Q: What does DFT (PBE) give for Ge5SiN8 [F-43m]?
A: The unit-cell volume is 556.4 Å³ and the number of formula units Z is 4.

Q: What does BEEF-vdW give for orthorhombic Sn4Ca2Ba [Immm]?
A: The volume of the conventional unit cell (Z = 2) is 477.6 Å³.

Q: What does DFT (LDA) give for Y3C2Br [P-3m1]?
A: The cell volume is 110.9 Å³ and the number of formula units Z is 1.

Q: What does optB86b-vdW give for trigonal TiPa2 [P-3m1]?
A: The unit cell volume (3 atoms) is 66.81 Å³.

Q: What does LAK give for hexagonal cadmium(II) selenide?
A: The unit cell volume is 122.0 Å³ and the number of formula units Z is 2.

Q: What does DFT (r2SCAN) give for hexagonal Zn2Ni [P6_3/mmc]?
A: The volume of the unit cell is 74.46 Å³, the number of formula units Z is 2 and the volume per atom is 12.41 Å³.

Task: estimate the DFT (PBEsol) result for orthorhombic SnPd [Pnma].
Answer: unit cell volume 151.8 Å³, number of atoms in the cell 8 and volume per atom 18.97 Å³

Task: estimate the DFT (r2SCAN) result for GaRuNbO6 [P-1].
Answer: unit cell volume (72 atoms) 764.6 Å³

Q: What does r²SCAN+rVV10 give for tetragonal PtLaSi [I4_1md]?
A: The volume of the conventional unit cell (Z = 4) is 264.1 Å³.

Q: What does DFT (r2SCAN) give for PtNiCu2 [Pmm2]?
A: The unit cell volume is 49.38 Å³ and the number of formula units Z is 1.

Task: estimate the DFT (r2SCAN) result for trigonal Zn2CaF6 [P-31m].
Answer: unit-cell volume (9 atoms) 116.5 Å³

Task: estimate the hybrid DFT (HSE06) result for WMoTeSe3 [Cm].
Answer: unit cell volume 1161 Å³ and number of atoms in the cell 48

Task: estimate the optB86b-vdW result for orthorhombic ZrY3As4 [Cmmm].
Answer: unit-cell volume 368.3 Å³ and number of formula units Z 2

Q: What does r²SCAN+rVV10 give for BeIn2Se4 [I-42m]?
A: The unit cell volume (Z = 2) is 358.5 Å³.

Task: estimate the DFT (LDA) result for cubic strontium zirconium trioxide [Pm-3m].
Answer: volume of the conventional unit cell (5 atoms) 69.07 Å³

Q: What does r²SCAN+U+rVV10 give for trigonal Mn2NaCs3Cl9 [P-3m1]?
A: The conventional cell volume (15 atoms) is 399.6 Å³.

Task: estimate the DFT (r2SCAN) result for Na2Si2O5 [P4/mmm].
Answer: cell volume 86.03 Å³ and number of atoms in the cell 9

Q: What does r²SCAN+D3(BJ) give for calomel (mercury monochloride)?
A: The unit-cell volume (8 atoms) is 217.9 Å³ and the volume per atom is 27.24 Å³.

Task: estimate the hybrid DFT (HSE06) result for InTe [Fm-3m].
Answer: unit cell volume (8 atoms) 239.0 Å³

Q: What does DFT (PBEsol) give for Ag2CaNI [P4/mmm] (remark: doubtful)?
A: The unit-cell volume is 97.52 Å³ and the number of formula units Z is 1.

Q: What does r²SCAN+rVV10 give for rhombohedral CrCoS2 [R3m]?
A: The volume of the unit cell (hexagonal axes, 12 atoms) is 189.6 Å³.

Q: What does PET-OMAD-S (machine-learned potential) give for berthierite (FeSb2S4) [Pnma]?
A: The cell volume is 532.1 Å³ and the number of atoms in the cell is 28.

Task: estimate the DFT (r2SCAN) result for tetragonal Pt9NiSc2 [P4/mmm].
Answer: conventional cell volume (12 atoms) 183.8 Å³

Task: estimate the DFT (r2SCAN) result for tetragonal Mg3AgLiGe2S8 [P-4].
Answer: conventional cell volume 333.0 Å³, number of formula units Z 1 and volume per atom 22.20 Å³